1. KZnSb (space group P63/mmc): DFT (PBEsol) S_298.15 131.31 J/(mol K)
2. Al₂SbP (space group R-3m): DFT (PBEsol) S_298.15 129.80 J/(mol K)